Computed values

compound	space group	case	theory	remark	result
Al3VO6	R3	double counting: following, bands: pbesol, kelvin: 600	PBEsol+DMFT at 600 K	-	relative DMFT spectral weight of the magnetic ions at the poorer gap edge (taken as 0 for no gap or a gap set by a wide band) 87 %
Ni12Sn3Sb	P4/mmm	121Sb Mössbauer spectrum	r²SCAN	-	isomer shift (IS) at the Sb site relative to InSb 2.90 mm/s; Mössbauer quadrupole coupling of antimony -0.16 mm/s; principal EFG component Vzz at the Sb site 0.37 ×10²¹ V/m²; asymmetry parameter of the electric field gradient at Sb 0.00
CoPdPt	C2/m	-	r²SCAN	-	DOS(EF) 0.78 per eV per atom
SrCO3	R3m, no. 160	+0.75% uniaxial deformation along [0001]	HSE06	-	theoretical band gap 6.25 eV
ZnCaSbF(101) slab	P4/nmm, no. 129	Ca-terminated, with ZnF beneath	r²SCAN	-	surface energy σ 0.51 J/m²
BiO2	C2/c	-	r²SCAN	-	linear pressure coefficient of Eg 3.9 meV/GPa; theoretical band-gap deformation potential dE_g/d ln V -0.27 eV; bulk modulus 69.6 GPa
Al9WTi2	Fmmm, no. 69	-	PET-OMat-S (machine-learned potential)	-	bulk modulus K 121 GPa
Nd2O2Te	I4/mmm, no. 139	temp. 600 K	r²SCAN	-	third-order anharmonic force in classically sampled thermal configurations as a percent of the harmonic force 22; four-phonon scattering as a percentage of all scattering of heat-carrying phonons 22; coherences' conductivity κC as a percentage of total lattice thermal conductivity 5
GaPt3Ba3	C2/m, no. 12	-	r²SCAN	-	plasma energy 2.25 eV; root-mean-square Fermi velocity 3.71 ×10⁵ m/s; λ × ρ0 38.8 ×10⁻¹⁶ Ω m²; minimum unscreened plasma frequency 1.63 eV; maximum plasma energy ħω_p 2.56 eV; ρ × λ (best axis) 31.3 ×10⁻¹⁶ Ω m²
ZnLiFrTe2	I-4m2, no. 119	-	HSE06	-	theoretical band gap 2.29 eV
Ge5P12S5	Pm, no. 6	-	r²SCAN+rVV10	-	E_f -0.09 eV/atom
ZrSr6Se8	Fm-3m, no. 225	-	r²SCAN	-	average volume per atom 31.7 Å³/atom
NiRu2	P-3m1, no. 164	-	PBEsol	without LO-TO splitting	highest Γ-point phonon frequency 259 cm⁻¹
CaIn2As	Amm2	-	r²SCAN+rVV10	-	400–700 nm absorption cross section per volume of a sphere in water in the small-particle limit 16 μm²/μm³; 700–1350 nm absorption cross section per volume of a sphere in water in the small-particle limit 6.9 μm²/μm³
CuPt5(100) slab	C2/m, no. 12	11.6 Å slab	MEAM (force field)	-	surface energy σ 2.17 J/m²
HfO2	Pbcn	-	the study of doping limits (r²SCAN, against HSE06's band edges)	-	EC − EF at the n-type doping limit 0.24 eV; p-type pinning level E_pin − E_VBM 1.17 eV
BaNbO6As	P2_1/c, no. 14	-	r²SCAN	-	elastic stiffness C46 -8.4 GPa
Sr2Ca2In2N	I41/amd	-	r²SCAN	-	principal EFG component Vzz at the Sr site -6.69 ×10²¹ V/m²; asymmetry parameter of the electric field gradient at Sr 0.03; absolute value of eQV_zz/h at the strontium nucleus 49.3 MHz; Sr NQR frequency ν_NQR (highest line) 8.22 MHz; principal EFG component Vzz at the Ca site -8.51 ×10²¹ V/m²; asymmetry parameter of the electric field gradient at Ca 0.04
WNbO5	C2/c, no. 15	-	r²SCAN+U	-	mean net atomic charge of Nb from Bader analysis 2.92 e; mean net atomic charge of W from Bader analysis 2.95 e; mean net atomic charge of O from Bader analysis -1.17 e
SnMgBaAs2	Cmc2_1, no. 36	-	WC	-	electronic DOS in a window of about ±0.2 eV centered on the Fermi energy 0.094 states/eV per atom
C	Fd-3m	Mg on C's site next to O on C's site	HSE06	another spin is within 0.1 eV	total magnetic moment in charge state +1 3 Bohr magnetons; total magnetic moment in charge state 0 2 Bohr magnetons
Ca3SnO(100)/SiC(100) [F-43m] interface	-	-	r²SCAN+rVV10 with HSE06 band edges	-	ΔEv (Ca3SnO relative to SiC) 1.59 eV; ΔEc (Ca3SnO relative to SiC) -0.39 eV
YLaSeS	R3m, no. 160	-	r²SCAN	-	lanthanum 5d density of states at the Fermi energy per eV per lanthanum atom 0.71; lanthanum 4f density of states at the Fermi energy per eV per lanthanum atom 0.16; yttrium 4d density of states at the Fermi energy per eV per yttrium atom 0.52; selenium 4p density of states at the Fermi energy per eV per selenium atom 0.060; sulfur 3p density of states at the Fermi energy per eV per sulfur atom 0.046
Mg3B7O13S	I-4c2, no. 120	-	r²SCAN	-	average volume per atom 9.1 Å³/atom
InSr3O	Pm-3m, no. 221	under biaxial strain of -1% in the (001) plane	PBEsol	-	lowest zone-center optical phonon frequency (negative if imaginary) 83.28 cm⁻¹; 300 K lattice-scattering resistivity in the basal plane 86.10 μΩ·cm; phonon-limited resistivity along the c axis at 300 K 94.48 μΩ·cm; electron-phonon coupling constant λ 0.511; average distance an electron travels between collisions at 300 K 3.402 nm
Mg6ZnGa2	Immm	-	r²SCAN	-	zinc 3d density of states at the Fermi energy per eV per zinc atom 0.002; gallium 4s density of states at the Fermi energy per eV per gallium atom 0.043; gallium 4p density of states at the Fermi energy per eV per gallium atom 0.91
PtNiCo	P2_1/m, no. 11	-	r²SCAN	-	magnetization M 1.04 μB per atom
Sr3CdTa2O9	C2	-	r²SCAN	-	energy above the convex hull 2 meV atom⁻¹; cohesive energy Ec 6.23 eV/atom; crystal density 7.15 g/cm3; formation energy with SOC -3.030 eV/atom
Pb2As3O6Br	P2_1/m, no. 11	-	r²SCAN	-	bulk modulus K 28 GPa
Zn2CuSc3	Cmmm, no. 65	-	r²SCAN	-	400–700 nm absorption cross section per volume of a sphere in water in the small-particle limit 19 μm²/μm³; 700–1350 nm absorption cross section per volume of a sphere in water in the small-particle limit 9.7 μm²/μm³
MgCaSi	Pnma, no. 62	aluminum-for-magnesium substitution (AlMg), at the chemical potential limit most favorable to the defect	r²SCAN with HSE06 band edges	-	defect formation energy of the +1 charge state for EF at the valence band edge 0.01 eV; defect formation energy of the 0 charge state for EF at the valence band edge 0.29 eV
Pd3As2O8(001) slab	P-1, no. 2	O-terminated, with PdO beneath, from the bulk band edges	r²SCAN	-	conduction band minimum below the vacuum level 4.84 eV